Simulation summary

compound  space group  method  result
GaAlNAs  R3m, #160  DFT-r2SCAN  unit cell volume (hexagonal axes) 199.0 Å³; number of formula units Z 3
K2TlYF6  R3, #146  DFT-r2SCAN  unit-cell volume (hexagonal axes, 30 atoms) 604.8 Å³
CrCu63  Fm-3m  revTPSS  cell volume V 2893 Å³; number of atoms in the cell 256
In6Se7  P2_1/m, #11  r²SCAN+rVV10  cell volume 669.2 Å³; number of formula units Z 2
FeTi2Te4  C2/m  vdW-DF-C09  volume of the conventional unit cell (Z = 2) 305.2 Å³
MgZrCuZn  F-43m  PET-MAD-S 1.6 (machine-learned potential)  cell volume V (Z = 4) 264.6 Å³
SrPtCuZn  R3m, #160  PET-OMat-S (machine-learned potential)  cell volume (hexagonal axes, Z = 3) 265.4 Å³
ZnNi2TeO6  R3, #146  DFT-r2SCAN  unit cell volume (hexagonal axes, Z = 3) 314.1 Å³
SrCa2PbTe4  P2/m, #10  WC  conventional cell volume (Z = 1) 265.1 Å³; volume per atom 33.14 Å³
MgW2Si2  P4/mbm  BLYP  volume of the conventional unit cell (10 atoms) 154.0 Å³
CuGaSe2  P-4m2  DFT-HSE06  unit cell volume (4 atoms) 88.44 Å³; volume per atom 22.11 Å³
Fe8AlGe2Si8  P4/mmm, #123  DFT-r2SCAN  unit cell volume (19 atoms) 223.2 Å³
ScNiPt  Pnma, #62  DFT-r2SCAN  unit cell volume (Z = 4) 193.0 Å³; volume per atom 16.08 Å³
K2Cu2ClF5  P4/mbm, #127  r²SCAN+rVV10  cell volume 294.2 Å³; number of atoms in the cell 20
La2Rh3Pt  R-3m  DFT-HSE06  cell volume (hexagonal axes) 337.4 Å³; number of atoms in the cell 18; volume per atom 18.75 Å³
AuIn  Pm-3m, #221  PBE+D3(BJ)  conventional cell volume (Z = 1) 40.90 Å³
Ba5(BO3)3F  Pnma, #62  revTPSS  unit-cell volume 1171 Å³; number of formula units Z 4; volume per atom 16.26 Å³
Cd4La3GdPd8  R-3m  PET-OMat-S (machine-learned potential)  cell volume (hexagonal axes, 48 atoms) 1055 Å³
Hg2PCl  R3m, #160  DFT-PBE  conventional cell volume (hexagonal axes, 12 atoms) 361.9 Å³
Ti3MoAl2  Cmmm, #65  DFT-PBEsol  unit cell volume 375.4 Å³; number of formula units Z 4; volume per atom 15.64 Å³
B3AlAs2Bi2  Cm, #8  DFT-PBE  unit cell volume (Z = 2) 313.8 Å³
hcp Pd  -  GFN1-xTB (tight binding)  volume of the unit cell (2 atoms) 31.73 Å³
Ti2SnO6  C222, #21  DFT-PBEsol  volume of the conventional unit cell 375.1 Å³; number of formula units Z 2
MgB3N3Se  P-3, #147  DFT-r2SCAN  conventional cell volume (32 atoms) 441.0 Å³